Calculated properties

Rb2 S2 (No. 189), free holes
functional: r²SCAN+SOC
600 K Seebeck coefficient when doped to 1e+18 carriers per cubic centimeter: 822 μV/K
600 K Seebeck coefficient when doped to 1e+19 carriers per cubic centimeter: 624 μV/K
600 K Seebeck coefficient when doped to 1e+20 carriers per cubic centimeter: 426 μV/K
600 K Seebeck coefficient when doped to 1e+21 carriers per cubic centimeter: 231 μV/K

MnScInSe3 (Cmcm)
functional: r²SCAN+rVV10
remark: has imaginary modes; without LO-TO splitting
maximum zone-center phonon frequency (no LO-TO splitting): 286 1/cm

Lu2 O7 Ti2 (No. 12), (111) slab, terminated by O over O and Lu, from the bulk band edges
functional: r2SCAN
CBM depth below vacuum: 2.45 eV

tetragonal Ba<sub>2</sub>HfS<sub>4</sub>(001) on tetragonal CaMoO<sub>4</sub>(101)
functional: r²SCAN+rVV10 with HSE06 band edges
VBO (film relative to the substrate): 2.46 eV
CBO (film relative to the substrate): -0.74 eV

K4AuICl2 (P2/m)
functional: rev-vdW-DF2
remark: doubtful
average electron effective mass: 0.57 m0

amorphous Ge33Se37S30
functional: r²SCAN+rVV10
remark: a learned potential made the glass; this method failed its lab check; its conductivities tend to be low
κ<sub>AF</sub>(600 K): 0.169 W m-1 K-1

amorphous ZrSiHfO<sub>x</sub> (Zr:Si:Hf = 54:35:11)
functional: r²SCAN+rVV10
remark: a learned potential made the glass
density: 4.85 g/cm3

Ag1 Cu2 Nb1 Se4 (No. 111), Nb-on-Cu antisite defect
functional: HSE06
donor level (1+/0) above E<sub>v</sub>: 0.75 eV
donor level (1+/0) below E<sub>c</sub>: 1.27 eV
acceptor level (0/1-) above E<sub>v</sub>: 1.80 eV
acceptor level (0/1-) below E<sub>c</sub>: 0.22 eV